Simulation summary

HSE12 run on Cs2SnCl2At2 (I4/mmm) finished: electron effective mass = 0.30 m_e
HSE06 with spin–orbit coupling run on Y3ScS6 (P21/m), mobile holes (h⁺) finished: highest power factor over relaxation time (300 K) = 5.3 ×10¹⁰ W/(m K² s), highest power factor over relaxation time (600 K) = 10 ×10¹⁰ W/(m K² s), highest power factor over relaxation time (900 K) = 13 ×10¹⁰ W/(m K² s)
r2SCAN with spin–orbit coupling run on Ba3Sr3Sb2N2 (P63/mmc), electrons (remark: The undoped crystal's own electrons and holes change the coefficient by 10 μV/K or more up to 10¹⁸ per cm³ at 900 K, and the second set's often at heavier doping and lower temperature too. Those values hang on the gap, and on giving electrons and holes the same relaxation time. r2SCAN usually makes a gap too narrow. HSE06 gives these bands a gap of 1.25 eV) finished: highest power factor over relaxation time (300 K) = 8.4 ×10¹⁰ W/(m K² s), highest power factor over relaxation time (600 K) = 24 ×10¹⁰ W/(m K² s), highest power factor over relaxation time (900 K) = 39 ×10¹⁰ W/(m K² s)
r2SCAN+rVV10 run on TiC(100) contact to 1L PdS2 finished: unrelaxed work of separation = 0.597 J/m², spacing = 2.731 Å, work function of the contact = 4.652 eV, change of vacuum level on adding the sheet = -0.016 eV
r2SCAN run on La3V4O12 (P21/m) finished: bulk modulus = 191 GPa
EV93 run on Ca, (0001) film, about 13 Å thick finished: density of states within about 0.2 eV of the Fermi level = 1.388 states/eV per atom
r2SCAN run on TiTa2Pt (Ama2) finished: width of hyperbolic range = 0.00 eV, mean interband ε2 from 800 to 2500 nm = 54
r2SCAN with HSE06 band edges run on orthorhombic LaScO3 (Pnma), Zr on Sc's site, in the growth that favours it most (remark: further charges may be stable) finished: formation energy with Fermi level at valence band top (charge +1) = -4.38 eV, formation energy with Fermi level at valence band top (charge 0) = 0.79 eV, formation energy with Fermi level at valence band top (charge -1) = 7.47 eV
r2SCAN run on ZrTi2Ni4As4 (Pm) finished: electrons per atom (filled shells, As 4s) = 1.6, band centre from the Fermi level (filled shells, As 4s) = -12.24 eV, electrons per atom (filled shells, As 4p) = 3.8, band centre from the Fermi level (filled shells, As 4p) = -4.46 eV
r2SCAN+rVV10 run on C9H3Co2FO6 (C2/c) finished: elastic constant (C11) = 34.8 GPa, elastic constant (C12) = 35.5 GPa, elastic constant (C13) = 34.2 GPa, elastic constant (C22) = 185 GPa, elastic constant (C23) = 55.1 GPa, elastic constant (C33) = 136 GPa
r2SCAN+SOC run on YB (Cmcm) finished: density of states within about 0.2 eV of the Fermi level = 0.613 states/eV per atom, mean Fermi velocity = 4.380 10⁵ m/s
r2SCAN run on Li2MgN2H2 (Pbcn) finished: r2SCAN gap without the coupling = 3.03 eV
r2SCAN run on Sr2Ni4SbAs3 (P-4m2) finished: quadrupole coupling size (Sb) = 313 MHz, highest NQR line (Sb) = 93.9 MHz
r2SCAN run on Bi1.5Lu0.5Sn2O7 (Fd-3m), statistically disordered mixed crystal (remark: The cell didn't keep the structure that is given, since the atoms of one kind of site moved 0.31 Å together, so its values are those of a distorted form) finished: mixing energy = -12.1 meV/atom, interaction parameter = -0.356 eV per shared site, density = 8.33 g/cm³, volume above Vegard's law = 2.1 %
r2SCAN+rVV10 run on trigonal Mg3Bi2(0001), terminated by Mg over Bi, from the bulk band edges finished: surface ionization energy = 3.45 eV
r2SCAN+rVV10 run on Ag5(PO4)Se (P4/nmm) finished: density = 7.03 g/cm³, energy above competing phases = -40 meV/atom, cohesive energy = 4.03 eV/atom